{"compound": "NiRh₄Sr₂Sb₃", "space_group": "P4̄m2, tetragonal", "method": "PBEsol+DMFT", "electronic specific heat coefficient [mJ/(mol K²)]": 26.96}
{"compound": "ordered In₀.₄Al₀.₆As", "space_group": "I4̄m2, tetragonal", "method": "PET-OMAD-S (machine-learned potential)", "lowest q = 0 optical phonon frequency ν_opt (minus sign if imaginary) [1/cm]": 44.18, "directionally averaged linear coefficient of thermal expansion (CTE) at 300 K [10⁻⁶/K]": 2.696, "Grüneisen constant γ at 300 K": 0.327, "constant-pressure heat capacity (Cp) at 300 K [J/(mol K)]": 45.78, "S_298.15 [J/(mol K)]": 67.68}
{"compound": "RhNb₃", "space_group": "Fm3̄m, cubic", "method": "PBEsol+DMFT", "electronic specific heat coefficient [mJ/(mol K²)]": 7.492}
{"compound": "TcAg₂F₈", "space_group": "C2/m, monoclinic", "method": "r2SCAN+rVV10", "distance to the convex hull [meV per atom]": 40, "cohesive energy (E_coh) [eV per atom]": 3.67, "DOS at the Fermi level [per eV per atom]": 0.37, "Sommerfeld parameter γ from the bare DOS at EF [mJ/(mol K²)]": 9.6, "theoretical density [g/cm3]": 5.06}
{"compound": "ordered AgGa₂.₅Al₂.₅", "space_group": "C2/m, monoclinic", "method": "r2SCAN", "distance to the convex hull [meV per atom]": 135, "cohesive energy (E_coh) [eV per atom]": 3.04, "DOS at the Fermi level [per eV per atom]": 0.35, "Sommerfeld parameter γ from the bare DOS at EF [mJ/(mol K²)]": 4.92, "theoretical density [g/cm3]": 5.49}
{"compound": "PtCrZr₂", "space_group": "P4/mmm, tetragonal", "method": "r2SCAN", "distance to the convex hull [meV per atom]": 172, "cohesive energy (E_coh) [eV per atom]": 5.58, "DOS at the Fermi level [per eV per atom]": 0.72, "Sommerfeld parameter γ from the bare DOS at EF [mJ/(mol K²)]": 6.76, "theoretical density [g/cm3]": 10.01, "energy of formation including the spin-orbit interaction [eV per atom]": -0.440}
{"compound": "NiFeMnSi", "space_group": "F4̄3m, cubic", "method": "r2SCAN", "distance to the convex hull [meV per atom]": 44, "cohesive energy (E_coh) [eV per atom]": 4.66, "DOS at the Fermi level [per eV per atom]": 0.30, "Sommerfeld parameter γ from the bare DOS at EF [mJ/(mol K²)]": 2.84, "theoretical density [g/cm3]": 7.36}
{"compound": "KRbH", "space_group": "R3̄m, rhombohedral", "method": "r2SCAN+rVV10", "distance to the convex hull [meV per atom]": 66, "cohesive energy (E_coh) [eV per atom]": 1.50, "DOS at the Fermi level [per eV per atom]": 0.27, "Sommerfeld parameter γ from the bare DOS at EF [mJ/(mol K²)]": 1.95, "theoretical density [g/cm3]": 1.73}
{"compound": "Co₂B", "space_group": "I4/mcm, tetragonal", "system": "+2.4% (001) biaxial strain", "method": "PBEsol+DMFT", "electronic specific heat coefficient [mJ/(mol K²)]": 27.999, "measured": "unstrained Co2B (I4/mcm): Sommerfeld coefficient = 13.401 mJ/(mol K²)"}
{"compound": "SrRu2O6", "space_group": "P-31m", "method": "PBEsol+DMFT", "electronic specific heat coefficient [mJ/(mol K²)]": 9.603}
{"compound": "La3RhPt", "space_group": "P21/m", "method": "r2SCAN", "distance to the convex hull [meV per atom]": 39, "cohesive energy (E_coh) [eV per atom]": 5.43, "DOS at the Fermi level [per eV per atom]": 0.76, "Sommerfeld parameter γ from the bare DOS at EF [mJ/(mol K²)]": 9.00, "theoretical density [g/cm3]": 8.06, "energy of formation including the spin-orbit interaction [eV per atom]": -0.827}
{"compound": "In₂Ni₂Sr", "space_group": "C2/m, monoclinic", "system": "(001) facet, film thickness 9.6 Å", "method": "PBEsol+DMFT", "electronic specific heat coefficient [mJ/(mol K²)]": 12.060}
{"compound": "CuSn with 4 of 10 Sn atoms replaced by Al", "method": "r2SCAN", "remark": "it fails the test of stability", "(V_compound − V_elements)/V_elements [%]": -0.39, "energy of formation ΔEf [eV/atom]": -0.0348, "reaction energy for formation from competing phases [eV/atom]": 0.1197}
{"compound": "Pd₂AgTe₃", "space_group": "P3̄m1, trigonal", "method": "r2SCAN", "distance to the convex hull [meV per atom]": 30, "cohesive energy (E_coh) [eV per atom]": 3.25, "DOS at the Fermi level [per eV per atom]": 0.21, "Sommerfeld parameter γ from the bare DOS at EF [mJ/(mol K²)]": 2.88, "theoretical density [g/cm3]": 8.01, "energy of formation including the spin-orbit interaction [eV per atom]": -0.259}
{"compound": "Ti₂SbS₆", "space_group": "C2/m, monoclinic", "method": "r2SCAN+rVV10", "distance to the convex hull [meV per atom]": 46, "cohesive energy (E_coh) [eV per atom]": 4.51, "DOS at the Fermi level [per eV per atom]": 0.23, "Sommerfeld parameter γ from the bare DOS at EF [mJ/(mol K²)]": 4.86, "theoretical density [g/cm3]": 3.57, "energy of formation including the spin-orbit interaction [eV per atom]": -1.055}
{"compound": "Rh₅V₂Si", "space_group": "Pbam, orthorhombic", "method": "r2SCAN", "distance to the convex hull [meV per atom]": 0.0, "cohesive energy (E_coh) [eV per atom]": 5.75, "DOS at the Fermi level [per eV per atom]": 0.76, "Sommerfeld parameter γ from the bare DOS at EF [mJ/(mol K²)]": 14.32, "theoretical density [g/cm3]": 10.03}